Calculated properties

[PBEsol+SOC] Gd₂CCl (R3̄m): magnetic moment per formula unit = 14.09 μB
[LDA] Na2NiO2 (P-3m1) (remark: another spin order may be lower): magnetic moment per formula unit = 1.27 μB
[r²SCAN] Al₂LaSi₂ (P3̄m1): magnetic moment per formula unit = 0.00 μB
[r²SCAN] 2H-TaLiS₂ (P6₃/mmc): magnetic moment per formula unit = 0.00 μB
[r2SCAN+rVV10] K2NaAlH2F4 (I4/mmm): magnetic moment per formula unit = 0.00 μB
[r2SCAN+rVV10] WC (Fm-3m): magnetic moment per formula unit = 0.00 μB
[GGA-PBE] Be₃Os₂Co (P6₃/mmc): magnetic moment per formula unit = 0.00 μB
[TPSS] Ni₂RuCoSi₄ (Pm): magnetic moment per formula unit = 0.37 μB